Calculated properties

[r2SCAN meta-GGA] rhombohedral Ti5Ga2C3 [R-3m, #166]: shortest Ti–C distance = 2.07 Å, shortest Ti–Ga distance = 2.82 Å
[r2SCAN+U+rVV10] orthorhombic Co2FeCl6 [Ibam, #72]: shortest Co–Cl distance = 2.27 Å, shortest Fe–Cl distance = 2.32 Å
[r2SCAN+rVV10] monoclinic KHg2F8 [C2/m, #12]: shortest Hg–F distance = 1.96 Å, shortest K–F distance = 2.56 Å
[r2SCAN meta-GGA] orthorhombic CaPd5B2 [Immm, #71]: shortest Pd–B distance = 2.09 Å, shortest Ca–Pd distance = 3.03 Å
[r2SCAN meta-GGA] tetragonal CuZn2AlS4 [I-42m, #121]: shortest Al–S distance = 2.26 Å, shortest Cu–S distance = 2.31 Å, shortest Zn–S distance = 2.33 Å
[r2SCAN meta-GGA] orthorhombic K2NaNpO5 [Immm, #71]: shortest Np–O distance = 1.94 Å, shortest K–O distance = 2.63 Å, shortest Na–O distance = 2.95 Å
[r2SCAN meta-GGA] TiMo4Al [C2/m]: shortest Mo–Mo bond length = 2.61 Å, shortest Ti–Mo distance = 2.72 Å, shortest Mo–Al distance = 2.75 Å
[r2SCAN meta-GGA] Ca3Pt8Cu [R3m]: shortest Pt–Pt bond length = 2.65 Å, shortest Pt–Cu distance = 2.75 Å, shortest Ca–Pt distance = 3.02 Å
[r2SCAN meta-GGA] Lu4Hf3O12 [P-1]: shortest Hf–O distance = 2.05 Å, shortest Lu–O distance = 2.14 Å
[r2SCAN+rVV10] orthorhombic Ba2Ac2S5 [Cmce, #64]: shortest Ac–S distance = 2.94 Å, shortest Ba–S distance = 3.08 Å
[r2SCAN meta-GGA] Eu2(SO4)3 [R-3c]: shortest S–O distance = 1.47 Å, shortest Eu–O distance = 2.29 Å
[r2SCAN+rVV10] triclinic Na4Si2Te5 [P-1, #2]: shortest Si–Si bond length = 2.35 Å, shortest Si–Te distance = 2.49 Å, shortest Na–Te distance = 3.11 Å
[r2SCAN meta-GGA] monoclinic PbZnP2O7 [P21/c, #14]: shortest P–O distance = 1.52 Å, shortest Zn–O distance = 2.01 Å, shortest Pb–O distance = 2.45 Å
[r2SCAN+rVV10] rhombohedral Rb4Sc3PaSe8 [R-3m, #166]: shortest Sc–Se distance = 2.77 Å, shortest Pa–Se distance = 2.87 Å, shortest Rb–Se distance = 3.31 Å
[r2SCAN meta-GGA] cubic HfTiMnFe [F-43m, #216]: shortest Hf–Fe distance = 2.73 Å, shortest Hf–Mn distance = 2.73 Å, shortest Ti–Mn distance = 2.73 Å
[r2SCAN meta-GGA] LaMn3Si2 [C2/m]: shortest Si–Si bond length = 2.43 Å, shortest Mn–Si distance = 2.48 Å, shortest La–Si distance = 3.14 Å
[r2SCAN meta-GGA] monoclinic LaSeS [P21/c, #14]: shortest Se–Se bond length = 2.47 Å, shortest La–S distance = 2.92 Å
[r2SCAN+rVV10] monoclinic SnSiSe3 [P21/c, #14]: shortest Si–Se distance = 2.25 Å, shortest Sn–Se distance = 2.74 Å
[r2SCAN meta-GGA] tetragonal Hf3Pd4Sb4 [I-42m, #121]: shortest Hf–Pd distance = 2.68 Å, shortest Pd–Sb distance = 2.70 Å
[r2SCAN+rVV10] triclinic ordered SI0.5Cl0.5 [P-1, #2]: shortest S–S bond length = 1.89 Å, shortest I–Cl distance = 2.57 Å
[r2SCAN meta-GGA] orthorhombic V5Zn [Cmmm, #65]: shortest V–V bond length = 2.52 Å, shortest Zn–Zn bond length = 2.52 Å
[r2SCAN meta-GGA] rhombohedral HfTi2C [R-3m, #166]: shortest Ti–C distance = 2.13 Å, shortest Hf–Hf bond length = 3.07 Å
[r2SCAN meta-GGA] triclinic CsNbO3 [P-1, #2]: shortest Nb–O distance = 1.78 Å, shortest Cs–O distance = 2.93 Å
[r2SCAN meta-GGA] orthorhombic Ni5Zn2B2 [Cmce, #64]: shortest B–B bond length = 1.85 Å, shortest Ni–B distance = 2.07 Å, shortest Ni–Zn distance = 2.51 Å
[r2SCAN+rVV10] orthorhombic La7As5P [Cmcm, #63]: shortest La–As distance = 2.93 Å, shortest La–P distance = 3.01 Å
[r2SCAN meta-GGA] cubic Sc12Fe6Ga [Im-3, #204]: shortest Fe–Fe bond length = 2.15 Å, shortest Sc–Fe distance = 2.55 Å, shortest Sc–Ga distance = 3.15 Å
[r2SCAN meta-GGA] monoclinic Ag4HgGe2S7 [Cc, #9]: shortest Ge–S distance = 2.18 Å, shortest Ag–S distance = 2.48 Å, shortest Hg–S distance = 2.50 Å
[r2SCAN meta-GGA] CaSnGe2O6 [C2/c]: shortest Ge–O distance = 1.71 Å, shortest Sn–O distance = 2.09 Å, shortest Ca–O distance = 2.26 Å
[r2SCAN meta-GGA] monoclinic RbLaW2O8 [C2/m, #12]: shortest W–O distance = 1.77 Å, shortest La–O distance = 2.47 Å, shortest Rb–O distance = 2.68 Å
[r2SCAN+rVV10] trigonal KSbTeSe [P3m1, #156]: shortest Sb–Se distance = 2.93 Å, shortest Sb–Te distance = 3.06 Å, shortest K–Se distance = 3.30 Å
[r2SCAN+U] orthorhombic TlNiPtO4 [Imma, #74]: shortest Pt–O distance = 2.04 Å, shortest Ni–O distance = 2.09 Å, shortest Tl–O distance = 2.24 Å
[r2SCAN meta-GGA] high-temperature clinoenstatite (MgSiO3) [C2/c, #15]: shortest Si–O distance = 1.59 Å, shortest Mg–O distance = 2.01 Å